Calculated properties

At the r2SCAN level, Ti$_4$Mo$_3$ (Cm) (under biaxial strain of +1% in the (010) plane) shows a distance from molybdenum to the furthest atom in its first coordination sphere of 3.399 Å and a lattice strain Δd/d$_0$ of the (010) planes of -0.729 %.